Task: estimate the SevenNet-l3i5 (machine-learned potential) result for GeZrO<sub>4</sub> [P-4m2, no. 115].
Answer: unit cell volume (6 atoms) 66.94 Å³